Li2BaFeAlAs2P (space group #59) / r2SCAN / cell volume V (16 atoms) 316.2 Å³
Be2TeSe (space group #33) / HSE06 / cell volume V 313.4 Å³ / number of formula units Z 4 / volume per atom 19.59 Å³
ReTc3 (space group P-6m2) / r2SCAN / cell volume V (4 atoms) 57.32 Å³ / volume per atom 14.33 Å³
rock-salt InP (space group #225) / r2SCAN / cell volume V 165.5 Å³ / number of atoms in the cell 8
CaThN2 (space group R-3m) / r2SCANh / cell volume V (hexagonal axes, Z = 3) 201.5 Å³
GaN / PET-OMat-S (machine-learned potential) / cell volume V (4 atoms) 47.02 Å³
K2U2PuSe6 (space group #12) / r2SCAN+rVV10 / cell volume V (22 atoms) 712.4 Å³
MnFeNi2 (space group #47) / PBEsol (remark: not the ground state) / cell volume V (4 atoms) 42.49 Å³ / volume per atom 10.62 Å³